First-principles data

Within r²SCAN+U, Ca₈Fe₅O₂₄W₃ [No. 2] is found to have a Fermi-level density of states of 0.11 per eV per atom.

Within a dielectric-dependent hybrid with spin–orbit coupling, NaNbO3/Ca0.5Pb0.5SnO3 on SrTiO3(001) is found to have a VBO (NaNbO₃ relative to Ca₀.₅Pb₀.₅SnO₃) of -1.018 eV, a computed Eg(NaNbO₃) of 3.481 eV and a computed Eg(Ca₀.₅Pb₀.₅SnO₃) of 3.514 eV.

Within r2SCAN meta-GGA, Ag₂Zn₃ [No. 71] is found to have a Fermi-level DOS projected onto Ag 4d orbitals (per eV per Ag atom) of 0.036 and a Fermi-level DOS projected onto Zn 3d orbitals (per eV per Zn atom) of 0.007.

A substitutional bismuth impurity at the antimony site (Bi_Sb) (9-fold site) in Sb₃SiTi₂ [No. 115] (1 in 12) was studied in rMS-RPBEl, where its density of states within about 0.4 eV of the Fermi energy equals 0.404 states/eV per atom.

Within r²SCAN with HSE06 band edges, a lithium interstitial (Liᵢ) in magnesium selenite [No. 62] (in the growth that favours it most) (remark: further charges may be stable) is found to have a formation energy at the VBM for charge state +1 of 0.55 eV.

Within a dielectric-dependent hybrid with spin–orbit coupling, the KTa₀.₂₅Sb₀.₇₅O₃/sodium tantalate heterojunction, strained to SrTiO₃ (001) (remark: this method failed a lab check: barrier for electrons) is found to have a CBO (NaTaO₃ relative to KTa₀.₂₅Sb₀.₇₅O₃) of 1.16 eV.

Within HSE06 with spin–orbit coupling, electrons in Ag8Te3Se [P1] is found to have a Seebeck coefficient (1e+18 cm⁻³ doping, 900 K) of -252 μV/K, a Seebeck coefficient (1e+19 cm⁻³ doping, 900 K) of -238 μV/K and a Seebeck coefficient (1e+20 cm⁻³ doping, 900 K) of -94 μV/K.

Within r²SCAN+rVV10, amorphous B₅CN₄ (density 2.961 g/cm³) (remark: a learned potential made the glass) is found to have an elastic modulus of 479 GPa, an average CN of 3.58, an average distance between bonded atoms of 1.541 angstrom, a formation energy per atom of -0.708 eV atom⁻¹ and a hydrostatic pressure of 8.9 GPa.